formula & space group & theory & result \\
\hline
Ni$_{3}$Cu$_{2}$Si$_{2}$ & R$\bar{3}$m & r2SCAN & ε$_{2}$ at 3 eV excluding the intraband (Drude) term 9.1; ε$_{2}$ at 5 eV excluding the intraband (Drude) term 8.7 \\
CuGa$_{2}$S$_{4}$ & P$\bar{4}$2m & r2SCAN & volume 20.3 Å³/atom \\